Computed values

The Mg_Al–Ca_La pair in rhombohedral LaAlO3 was studied in PBE0 (remark: a level of Ca_La–Mg_Al may be missing), where its E_bind (isolated defects minus complex) for Ca_La^{0} + Mg_Al^{0} ⇌ (Ca_La–Mg_Al)^{0} equals 0.68 eV. Within DFT (r2SCAN), RuCu3Ga5 (space group I-4m2) (at 20 GPa) is found to have a change in cell volume of -12.10 %. P63/mmc Nd(0001) on R-3m Bi2GeTe4(0001) was studied in r²SCAN+rVV10 (remark: this method failed a lab check: work of separation), where its interface separation energy equals 1.75 J m⁻². Sm(OH)2Cl (space group No. 62) was studied in DFT (r2SCAN), where its per-axis rms displacement of Sm atoms from equilibrium at 298 K equals 0.084 angstrom, its per-axis rms displacement of O atoms from equilibrium at 298 K equals 0.093 angstrom, its per-axis rms displacement of H atoms from equilibrium at 298 K equals 0.165 angstrom and its per-axis rms displacement of Cl atoms from equilibrium at 298 K equals 0.114 angstrom. Within DFT (r2SCAN), TmCo2Ge2 (space group No. 139) is found to have a Tm 5d projected DOS at the Fermi level (states/eV per Tm atom) of 0.36, a Co 3d projected DOS at the Fermi level (states/eV per Co atom) of 0.46, a Ge 4s projected DOS at the Fermi level (states/eV per Ge atom) of 0.017 and a Ge 4p projected DOS at the Fermi level (states/eV per Ge atom) of 0.14. Within r²SCAN+rVV10, Ca6NiAs2 (space group No. 189) is found to have an EFG tensor eigenvalue V_zz for Ni of 3.08 ×10²¹ V/m², a nickel electric field gradient (EFG) asymmetry parameter of 0.00, an abs(C_Q) for Ni of 12.0 MHz, a Ni NQR frequency ν_NQR (highest line) of 6.02 MHz, an EFG tensor eigenvalue V_zz for As of 1.46 ×10²¹ V/m² and an arsenic electric field gradient (EFG) asymmetry parameter of 0.00. Within r²SCAN+rVV10 with HSE06 band edges, P21/m ZrS3(001) on P21/m HfSe3(001) is found to have a VBM of the film relative to the substrate of -1.04 eV and a CBM of the film relative to the substrate of 0.10 eV. Within DFT (r2SCAN), the (010) surface of SnP4O11 (space group Cmce) (ending in Sn over 2 O) is found to have a surface energy σ of 0.22 J m⁻². Within GW (G0W0 from r²SCAN), magnesite (MgCO3) (space group R-3c) is found to have a calculated bandgap of 9.14 eV. Ca3TmSb3 (space group Cc) was studied in r²SCAN+rVV10, where its volume equals 28.9 Å^3/atom. Va_S in wurtzite-stannite Cu2ZnSiS4 (4b (0.24, 0.83, 0.87)) was studied in hybrid DFT (HSE06) (remark: further charges may be stable), where its charge-state transition level (2+/0) referenced to the VBM equals 0.30 eV, its charge-state transition level (2+/0) under the CBM equals 2.36 eV, its acceptor ionization energy (0/-) equals 1.66 eV, its charge-state transition level (0/-) under the CBM equals 1.01 eV, its charge-state transition level (-/2-) referenced to the VBM equals 2.03 eV and its charge-state transition level (-/2-) under the CBM equals 0.64 eV. Within DFT (r2SCAN), Ti3Ni3Ge2Si (space group No. 189) is found to have a unit-cell edge length a of 6.175 angstrom and a c of 3.657 angstrom.